Calculated properties

We ran r²SCAN+rVV10 on OsOCl3 (P42/mnm) and found that its cell volume V is 413.0 Å³ and its number of atoms in the cell is 20.
When GaAlP$_{2}$ (P3m1, no. 156) is calculated with r²SCAN+SOC, the unit cell volume is 245.0 Å³ and the number of formula units Z is 3.
When ScClI$_{2}$ (C2/m, no. 12) is calculated with HSE06+D3, the unit cell volume is 597.6 Å³ and the number of formula units Z is 4.
We ran r²SCAN+rVV10 on Al$_{2}$TeSe$_{2}$ (I4$_{1}$md, no. 109) and found that its unit cell volume (20 atoms) is 563.2 Å³ and its volume per atom is 28.16 Å³.
When Ag6UF12 (R-3) is calculated with r2SCAN meta-GGA, the cell volume (hexagonal axes, 57 atoms) is 928.5 Å³.
When MgZn3Cl8 (C2) is calculated with r2SCAN meta-GGA, the cell volume V is 637.4 Å³ and the number of atoms in the cell is 24.
When 1T-CrSe$_{2}$ is calculated with r²SCAN+rVV10, the volume of the unit cell (3 atoms) is 60.90 Å³.
We ran DFT (PBE) on Mg$_{4}$ZrGeO$_{8}$ (C2/m, no. 12) and found that its unit cell volume (28 atoms) is 326.3 Å³ and its volume per atom is 11.65 Å³.